Calculated properties

Task: estimate the PBEsol result for CsLaTi2O6 in C2/m.
Answer: volume 17 Å³ per atom

Q: What does HSE06 give for Ga2SbP in I-42d?
A: The calculated band gap is 1.6 eV.

Task: estimate the r²SCAN+rVV10 result for Fddd TiGe2(010) on P-3m1 BaMg2P2(10-11), fit 3.
Answer: shortest distance across 2.48 Å and interface dipole 1.83 eV

Task: estimate the r2SCAN result for MoIr2 in Pnma.
Answer: electrons per atom (filled shells, Mo 4d) 5.2, band centre from the Fermi level (filled shells, Mo 4d) -3.35 eV, electrons per atom (filled shells, Ir 5d) 7.8 and band centre from the Fermi level (filled shells, Ir 5d) -3.86 eV